DFT results

| Formula | Functional | Remark | Minimum thermal conductivity at 300 K (Cahill-Pohl model) [W/m-K] | Cahill-Pohl minimum thermal conductivity at high temperature [W/m-K] | Longitudinal elastic wave speed [km s⁻¹] | Transverse elastic wave velocity [km s⁻¹] |
|---|---|---|---|---|---|---|
| amorphous Ta0.84Ba0.16O2.26 | r2SCAN+rVV10 | a learned potential made the glass | 0.67 | 0.71 | 3.72 | 2.04 |
| non-crystalline 70.1ZnO-18.8Ga2O3-11Al2O3 (mol%) | r2SCAN+rVV10 | a learned potential made the glass | 1.0 | 1.1 | 5.33 | 2.74 |
| amorphous Sb23Sn9Te68 | r2SCAN+rVV10 | a learned potential made the glass; its conductivities tend to be high | 0.23 | 0.24 | 2.24 | 1.16 |
| amorphous As19Te81 | r2SCAN+rVV10 | a learned potential made the glass; its conductivities tend to be high | 0.22 | 0.23 | 2.10 | 1.12 |
| amorphous Si–H (81 at.% Si and 19 at.% H, 2.246 g/cm3) | r2SCAN+rVV10 | a learned potential made the glass | 1.1 | 1.3 | 7.26 | 4.10 |
| amorphous S32Si29Te39 | r2SCAN+rVV10 | a learned potential made the glass; its conductivities tend to be high | 0.26 | 0.26 | 2.28 | 1.26 |
| amorphous Ge15P12Se73 | r2SCAN+rVV10 | a learned potential made the glass; its conductivities tend to be high | 0.26 | 0.26 | 2.16 | 1.15 |
| amorphous Ba0.3Si0.3Zr0.22La0.18O1.61 | r2SCAN+rVV10 | a learned potential made the glass | 0.74 | 0.80 | 4.51 | 2.27 |
| amorphous Zr0.67Hf0.33O2 | r2SCAN+rVV10 | a learned potential made the glass | 1.0 | 1.2 | 5.48 | 2.77 |
| amorphous La0.44Ta0.25Si0.21Hf0.1O1.905 | r2SCAN+rVV10 | a learned potential made the glass | 0.75 | 0.81 | 4.26 | 2.21 |
| amorphous In57Hf24Zn12Ga7 oxide | r2SCAN+rVV10 | a learned potential made the glass | 0.90 | 1.0 | 4.90 | 2.44 |
| amorphous Si–B–C–H (37 at.% Si, 18 at.% B, 5 at.% C and 40 at.% H, 2.195 g/cm3) | r2SCAN+rVV10 | a learned potential made the glass; the alloy has partly unmixed | 1.5 | 2.0 | 7.99 | 4.34 |
| an amorphous solid of 100.0% C by atoms, at 2.8 g/cm³ | r2SCAN+rVV10 | a learned potential made the glass | 1.9 | 4.8 | 14.5 | 8.85 |
| amorphous Sn0.56Ga0.23In0.21O1.78 | r2SCAN+rVV10 | a learned potential made the glass | 0.94 | 1.1 | 5.16 | 2.64 |
| amorphous As14Sb16Se70 | r2SCAN+rVV10 | a learned potential made the glass; its conductivities tend to be high | 0.26 | 0.26 | 2.19 | 1.19 |
| amorphous C0.35Si0.35B0.3 (2.308 g/cm3) | r2SCAN+rVV10 | a learned potential made the glass | 1.5 | 2.2 | 9.58 | 5.91 |
| amorphous Si0.93Al0.07OxNy (N/(N+O) = 0.72) | r2SCAN+rVV10 | a learned potential made the glass | 1.5 | 2.2 | 9.32 | 5.38 |
| amorphous Ge42Se29Te29 | r2SCAN+rVV10 | a learned potential made the glass; its conductivities tend to be high | 0.29 | 0.30 | 2.46 | 1.35 |
| amorphous Ge14Te34Se30S22 | r2SCAN+rVV10 | a learned potential made the glass; its conductivities tend to be high | 0.26 | 0.26 | 2.25 | 1.24 |
| amorphous As13Se87 | r2SCAN+rVV10 | a learned potential made the glass; its conductivities tend to be high | 0.24 | 0.24 | 2.04 | 1.08 |